Calculated properties

| Crystal | Space group | Functional | Remark | Result |
|---|---|---|---|---|
| Ti2TaVSi4 | Pmm2 | SevenNet-0 (machine-learned potential) | doubtful: it relaxed to a cell whose proportions differ from the given one's by over 8% | unit cell volume 122.1 Å³; number of atoms in the cell 8; volume per atom 15.26 Å³ |
| Zr2HfTiO8 | Immm | MACE-MPA-0 (machine-learned potential) | - | unit cell volume 300.5 Å³; number of formula units Z 2; volume per atom 12.52 Å³ |
| TiAu2Cd | Fm-3m | PET-OMat-S (machine-learned potential) | - | unit cell volume (Z = 4) 289.5 Å³; volume per atom 18.10 Å³ |
| Li2NaInCl6 | R3 | DFT-LDA | - | unit cell volume (hexagonal axes, 30 atoms) 614.9 Å³ |
| Ir5Si3 | R-3m | r²SCAN | - | unit cell volume (hexagonal axes, Z = 3) 344.2 Å³; volume per atom 14.34 Å³ |
| Cs4KNaAt6 | C2/m | r²SCAN | - | unit cell volume (24 atoms) 1329 Å³ |
| CaY2ThTe6 | Pmc21 | r²SCAN+rVV10 | - | unit cell volume (20 atoms) 625.6 Å³; volume per atom 31.28 Å³ |
| Sb2SeS2 | Pnma | MACE-MPA-0+D3(BJ) (machine-learned potential) | - | unit cell volume (20 atoms) 502.7 Å³ |
| TiIr3 | I4/mmm | PBE+SOC | - | unit cell volume 117.2 Å³; number of atoms in the cell 8 |
| ScFeCo2C | P4/mmm | r²SCAN | doubtful | unit cell volume 55.02 Å³; number of atoms in the cell 5 |
| CsInS2 | I4/mcm | AM05 | - | unit cell volume 490.1 Å³; number of atoms in the cell 16 |
| V4Mn3C2 | I4/mmm | r²SCAN | - | unit cell volume (18 atoms) 205.2 Å³; volume per atom 11.40 Å³ |